Simulation summary

C2Ge2Si3Zr in P3m1, #156
functional: LDA
unit-cell volume: 118.7 Å³
number of formula units Z: 1

Mn3Al4Si3 in P4/nmm
functional: r2SCAN
unit-cell volume (20 atoms): 248.8 Å³
volume per atom: 12.44 Å³

Ti2AlN in P63/mmc
functional: r2SCAN
unit-cell volume (Z = 2): 104.5 Å³
volume per atom: 13.06 Å³

CoCu in P2/m
functional: MEAM (force field)
unit-cell volume: 69.71 Å³
number of formula units Z: 3

Al4As2NP in P-42m, #111
functional: PBEsol
unit-cell volume: 146.8 Å³
number of atoms in the cell: 8
volume per atom: 18.35 Å³

Al6Ga4TaZr in I-42m, #121
functional: PBEsol
unit-cell volume (24 atoms): 410.6 Å³

IrWO5 in Amm2
functional: vdW-DF
unit-cell volume: 191.9 Å³
number of formula units Z: 2

Nb4ReMo in Cmmm
functional: PBEsol
unit-cell volume (Z = 2): 198.1 Å³

Ge6Os7Sc4 in Im-3m, #229
functional: PBEsol
unit-cell volume (Z = 2): 529.0 Å³

AgBa2Rh in P21/m, #11
functional: r2SCAN
unit-cell volume: 252.0 Å³
number of atoms in the cell: 8

Co3RuSi8 in Cmmm, #65
functional: GFN1-xTB (tight binding)
unit-cell volume (24 atoms): 345.0 Å³

Ba2CaSr in F-43m, #216
functional: MACE-MPA-0 (machine-learned potential)
unit-cell volume: 881.2 Å³
number of atoms in the cell: 16

InMgSr3 in Cmcm, #63
functional: PBEsol
unit-cell volume (20 atoms): 735.7 Å³

ScTi4Se8 in C2
functional: r2SCAN
unit-cell volume: 576.9 Å³
number of atoms in the cell: 26

S4Sm3 in I-43d, #220
functional: PBEsol
unit-cell volume: 589.7 Å³
number of atoms in the cell: 28

half-Heusler PtSnTi in F-43m, #216
functional: PET-OMat-S (machine-learned potential)
unit-cell volume: 242.0 Å³
number of atoms in the cell: 12
volume per atom: 20.16 Å³